Computed values

Al2CaTeO6 (C2/c, No. 15) by hybrid DFT (HSE06) -> calculated bandgap 4.51 eV
Cu3Pt4Cr (I4/mmm, No. 139) by PBEsol+DMFT -> calculated bandgap 0.00 eV
Zn3Ba2Si (Fmmm, No. 69) by DFT (r2SCAN) -> calculated bandgap 0.00 eV
Cr3AlNa4O8 (R-3m, No. 166) by hybrid DFT (HSE06) -> calculated bandgap 4.97 eV